Computed values

- KAlSi [P6̄m2]: GAM unit-cell volume (Z = 1) 85.14 Å³